Calculated properties

At the WC level, cubic Ru4AlSi3 (space group Im-3m) (remark: doubtful: it includes the strain energy of another functional's geometry) shows an energy of mixing ΔE_mix (reference states: RuAl and RuSi, both in space group Pm-3m) of -41.31 meV atom⁻¹.